Calculated properties

Task: estimate the VASP (PBE+U) result for the magnesium–arsenic complex in Al8Ga28N36.
Answer: trap level above the valence band edge 1.066 eV, DLTS peak temp. 538 K, luminescence photon energy 2.30 eV and coefficient of radiative electron capture 0.583 10⁻¹³ cm³/s

Q: What does VASP (PBE+U) give for an impurity atom of arsenic in the AlN lattice?
A: The trap level above the valence band edge is 0.8096 eV, the activation energy for hole capture is 0.123 eV, the DLTS peak temp. is 436 K and the coefficient of radiative electron capture is 3.68 10⁻¹³ cm³/s.

Task: estimate the HSE06 with charge correction, and PBE+U band edges corrected to HSE06 result for an impurity atom of magnesium in the Al10Ga26N36 lattice.
Answer: trap level above the valence band edge 0.4708 eV